Within DFT (r2SCAN), Nb5Si3 (I4/mcm) is found to have a C11 of 393 GPa, a C12 of 124 GPa, a C13 of 113 GPa, a C33 of 330 GPa, a C44 of 91.8 GPa and a C66 of 133 GPa.
TlTaS3 (Pnma) (temperature: 300) was studied in derived from AMSET without the carriers' screening of phonons (r²SCAN's bands fitted to HSE06's, with spin-orbit coupling), and from the phonons' Boltzmann equation (r²SCAN+rVV10), where its figure of merit zT at 600 K and optimal electron doping, with κl scaled from its 300 K value equals 0.37.
Within DFT-PBEsol, Ta3MoZn2C2 (P3m1) (remark: without LO-TO splitting) is found to have a highest-frequency Γ mode without LO–TO splitting of 704 cm⁻¹.
Within DFT (r2SCAN), ZrPdZn2 (Pmmn) is found to have a ρλ along the worst axis of 30.0 ×10⁻¹⁶ Ω m².
Ta6W5Mo (Immm) was studied in hybrid DFT (HSE06), where its volume per atom equals 16.7 Å3/atom.
TaRuSb (F-43m) (+3.6% uniaxial strain along [001]) was studied in PET-OMAD-S (machine-learned potential), where its E(ε) − E(0) equals 12.24 meV per atom and its uniaxial normal stress (compression negative) equals 5.906 GPa.
Zirconium vacancy (V_Zr) diffusion in Zr5Al3 (I4/mcm) (path: the easiest) was studied in r²SCAN on a learned potential's paths, where its diffusion energy barrier equals 0.12 eV.
Within r²SCAN with HSE06 band edges, a Mg_Na center in Na14Cd2O9 (P-3) (on the 6g position, fractional coordinates 0.04, 0.36, 0.09) is found to have a (+/0) thermodynamic transition level above the valence band edge of 2.79 eV and a (+/0) thermodynamic transition level below the conduction band edge of 0.09 eV.